Calculations on amorphous Nb41Ti38Ta21 oxide with r2SCAN+rVV10 (remark: a learned potential made the glass) yield a density of 5.032 g/cm³, a Young's modulus of 99.026 GPa, a mean coordination of the cations of 5.640, a mean bond length of 1.955 Å and a formation energy of -3.042 eV/atom.
With r2SCAN+rVV10, we obtain for Bi$_2$AmNa$_3$ [P-3m1] a net moment of 0.00 μB/atom.
With HSE06, we obtain for Ag$_2$SiTe$_3$ [Cc] a calculated least direct gap of 1.11 eV, a calculated band gap with spin-orbit coupling of 0.93 eV and a calculated least direct gap with spin-orbit coupling of 0.93 eV.
With r2SCAN, we obtain for AuPt$_3$As$_8$ [R-3] a calculated band gap with spin-orbit coupling of 0.00 eV.